crystal, space group, functional, magnetic moment per formula unit [μB]
LaRhGe2, Cmcm, r²SCAN, 0.00
LaIn3O6, P-3m1, r²SCAN, 0.00
MoFe6As4, I4mm, r²SCAN, 0.00
YPaO4, C2/m, r²SCAN, 0.00
C15 TaV2, Fd-3m, r²SCAN, 0.00
ScCuBeP2, P3m1, r²SCAN, 0.00
Mg2NiH6, Fm-3m, GGA-PBE, 0.00
Mn2SeTe, P-6m2, HSEsol, 0.00
Na2MnCl4, Pbam, r²SCAN+U, 0.00
AlIrTa2O8, P2, HSE06, 0.00
RbGeI3, P2_12_12_1, r²SCAN+rVV10, 0.00
AsCl7, R3m, r²SCAN+rVV10, 0.00
Sc2InC, P6_3/mmc, r²SCAN, 0.00
AgAl5S8, F-43m, HSE06, 0.00
BaCo2F6, P-31m, AM05+U, 6.00
FeTaCl7, P4_2/mmc, r²SCAN+rVV10, 0.00